According to DFT-r2SCAN, Y2Mg2Zn15 in R-3m has a resistivity at 300 K of a square wire 8 nm wide in r2SCAN, with any correction for spin-orbit coupling of 35.9 μΩ cm, a Drude lifetime of the electrons at 300 K in r2SCAN, with any correction for spin-orbit coupling of 14.7 fs, a phonon-limited resistivity at 77 K by Ziman's formula in r2SCAN, with any correction for spin-orbit coupling of 3.11 μΩ cm, a plasma energy in r2SCAN, with any correction for spin-orbit coupling of 4.32 eV, a rise of the phonon-limited resistivity with temperature at 300 K in r2SCAN, with any correction for spin-orbit coupling of 0.355 % per K and a ratio of the highest to the lowest resistivity by direction in r2SCAN, with any correction for spin-orbit coupling of 1.20. At the DFT-r2SCAN level, AlRh₂Ca₂ in Immm shows a resistivity at 300 K of a square wire 8 nm wide in r2SCAN, with any correction for spin-orbit coupling of 17.0 μΩ cm, a Drude lifetime of the electrons at 300 K in r2SCAN, with any correction for spin-orbit coupling of 16.4 fs, a phonon-limited resistivity at 77 K by Ziman's formula in r2SCAN, with any correction for spin-orbit coupling of 2.24 μΩ cm, a plasma energy in r2SCAN, with any correction for spin-orbit coupling of 4.86 eV, a rise of the phonon-limited resistivity with temperature at 300 K in r2SCAN, with any correction for spin-orbit coupling of 0.357 % per K and a ratio of the highest to the lowest resistivity by direction in r2SCAN, with any correction for spin-orbit coupling of 2.67.